Formula & Space group & Theory & Result \\
\hline
A15 V$_{3}$Ir & - & revPBE & conventional cell volume (8 atoms) 110.8 Å³; volume per atom 13.85 Å³ \\
rhombohedral Al3 As1 Ga4 P6 & R3m, No. 160 & DFT (PBEsol) & volume of the unit cell (hexagonal axes, Z = 3) 864.8 Å³ \\
monoclinic Nb1 S4 Ta2 & Pm, No. 6 & optPBE-vdW & volume of the conventional unit cell 274.3 Å³; number of atoms in the cell 14 \\
cubic Cs2 H6 K1 Rh1 & Fm$\bar{3}$m, No. 225 & DFT (r2SCAN) & unit-cell volume (40 atoms) 692.4 Å³ \\
rhombohedral Al2 As1 B3 P4 & R3m, No. 160 & SOGGA & conventional cell volume (hexagonal axes) 455.1 Å³; number of atoms in the cell 30; volume per atom 15.17 Å³ \\
tetragonal Br5 Ir1 Rb2 & P4/mmm, No. 123 & MACE-MPA-0 (machine-learned potential) & volume of the conventional unit cell (8 atoms) 296.4 Å³; volume per atom 37.04 Å³ \\
orthorhombic C1 Mo1 & Cmcm, No. 63 & PET-OMAD-S (machine-learned potential) & cell volume V (8 atoms) 88.04 Å³ \\
rhombohedral Cd2 S3 Te2 Zn3 & R3m, No. 160 & Stillinger-Weber (force field) & unit cell volume (hexagonal axes, 30 atoms) 749.5 Å³ \\